At the rev-vdW-DF2 level, trigonal In4 Mo1 Se10 Ta4 (space group P-3m1) shows a depth of the highest occupied state below the vacuum level in an isolated layer of 5.55 eV, a vacuum potential step across an isolated monolayer of 0.00 eV, a theoretical bulk-to-monolayer band-gap widening of 0.00 eV and a net magnetic moment per unit area of a freestanding monolayer of 0 μB per nm².